Computed values

r2SCAN meta-GGA predicts that Ba2Zn5Sn (No. 63) has a Ba 5d PDOS at EF (states/eV/Ba atom) of 0.93, a Zn 3d PDOS at EF (states/eV/Zn atom) of 0.006, a Sn 5s PDOS at EF (states/eV/Sn atom) of 0.023 and a Sn 5p PDOS at EF (states/eV/Sn atom) of 0.62.

r2SCAN meta-GGA predicts that Ir2InSi2 (No. 139) has an Ir 5d PDOS at EF (states/eV/Ir atom) of 0.28, an In 5s PDOS at EF (states/eV/In atom) of 0.082, an In 5p PDOS at EF (states/eV/In atom) of 0.26 and a Si 3p PDOS at EF (states/eV/Si atom) of 0.13.

r2SCAN meta-GGA predicts that LaFeAl3 (No. 221) has a La 5d PDOS at EF (states/eV/La atom) of 0.38, a La 4f PDOS at EF (states/eV/La atom) of 0.050, a Fe 3d PDOS at EF (states/eV/Fe atom) of 0.45 and an Al 3p PDOS at EF (states/eV/Al atom) of 0.089.

r2SCAN meta-GGA predicts that Sc8PTe4S3 (R-3m) has a Sc 3d PDOS at EF (states/eV/Sc atom) of 0.63, a P 3p PDOS at EF (states/eV/P atom) of 0.033, a Te 5s PDOS at EF (states/eV/Te atom) of 0.004, a Te 5p PDOS at EF (states/eV/Te atom) of 0.060 and a S 3p PDOS at EF (states/eV/S atom) of 0.026.

r2SCAN meta-GGA gives Hf2Cr3Al (No. 166) a Hf 5d PDOS at EF (states/eV/Hf atom) of 1.07, a Cr 3d PDOS at EF (states/eV/Cr atom) of 0.60 and an Al 3p PDOS at EF (states/eV/Al atom) of 0.22.

r2SCAN meta-GGA predicts that Pd3Bi4 (C2/m) has a Pd 4d PDOS at EF (states/eV/Pd atom) of 0.22, a Bi 6s PDOS at EF (states/eV/Bi atom) of 0.046 and a Bi 6p PDOS at EF (states/eV/Bi atom) of 0.41.

r2SCAN meta-GGA predicts that Sm2Co17H3 (No. 166) has a Sm 5d PDOS at EF (states/eV/Sm atom) of 0.36, a Co 3d PDOS at EF (states/eV/Co atom) of 0.81 and a H 1s PDOS at EF (states/eV/H atom) of 0.067.

r2SCAN meta-GGA predicts that WCrRh6 (No. 123) has a W 5d PDOS at EF (states/eV/W atom) of 0.50, a Cr 3d PDOS at EF (states/eV/Cr atom) of 1.27 and a Rh 4d PDOS at EF (states/eV/Rh atom) of 0.68.

r2SCAN meta-GGA gives CaYCu3 (No. 63) a Ca 3d PDOS at EF (states/eV/Ca atom) of 0.52, an Y 4d PDOS at EF (states/eV/Y atom) of 1.14 and a Cu 3d PDOS at EF (states/eV/Cu atom) of 0.074.

r2SCAN meta-GGA predicts that Sr2GaTcO6 (No. 225) has a Sr 4d PDOS at EF (states/eV/Sr atom) of 0.043, a Ga 4s PDOS at EF (states/eV/Ga atom) of 0.001, a Ga 4p PDOS at EF (states/eV/Ga atom) of 0.015, a Tc 4d PDOS at EF (states/eV/Tc atom) of 1.57 and an O 2p PDOS at EF (states/eV/O atom) of 0.22.

r²SCAN+rVV10 predicts that Ba2MgAu3Bi4 (P-4m2) has a Ba 5d PDOS at EF (states/eV/Ba atom) of 0.14, an Au 5d PDOS at EF (states/eV/Au atom) of 0.045, a Bi 6s PDOS at EF (states/eV/Bi atom) of 0.019 and a Bi 6p PDOS at EF (states/eV/Bi atom) of 0.20.

r2SCAN meta-GGA gives Ba2CaPt9 (No. 166) a Ba 5d PDOS at EF (states/eV/Ba atom) of 0.15, a Ca 3d PDOS at EF (states/eV/Ca atom) of 0.085 and a Pt 5d PDOS at EF (states/eV/Pt atom) of 0.66.

r2SCAN meta-GGA gives Nd2CdGe2 (No. 127) a Nd 5d PDOS at EF (states/eV/Nd atom) of 0.59, a Cd 4d PDOS at EF (states/eV/Cd atom) of 0.011, a Ge 4s PDOS at EF (states/eV/Ge atom) of 0.003 and a Ge 4p PDOS at EF (states/eV/Ge atom) of 0.17.

r2SCAN meta-GGA gives Ag8In2Ga (No. 12) an Ag 4d PDOS at EF (states/eV/Ag atom) of 0.050, an In 5s PDOS at EF (states/eV/In atom) of 0.099, an In 5p PDOS at EF (states/eV/In atom) of 0.47, a Ga 4s PDOS at EF (states/eV/Ga atom) of 0.099 and a Ga 4p PDOS at EF (states/eV/Ga atom) of 0.61.

r2SCAN meta-GGA gives Nb2MnSi2 (No. 127) a Nb 4d PDOS at EF (states/eV/Nb atom) of 0.61, a Mn 3d PDOS at EF (states/eV/Mn atom) of 0.41 and a Si 3p PDOS at EF (states/eV/Si atom) of 0.083.

r2SCAN meta-GGA gives Y4PSe3 (No. 139) an Y 4d PDOS at EF (states/eV/Y atom) of 0.62, a P 3p PDOS at EF (states/eV/P atom) of 0.067 and a Se 4p PDOS at EF (states/eV/Se atom) of 0.058.